First-principles data

crystal, space group, method, result
3R-tantalum(IV) selenide, -, r2SCAN+rVV10, conventional cell volume (hexagonal axes) 201.4 Å³; number of formula units Z 3; volume per atom 22.38 Å³
Rh2Al2Bi, "P3m1, No. 156", r2SCAN+rVV10, conventional cell volume 1407 Å³; number of atoms in the cell 80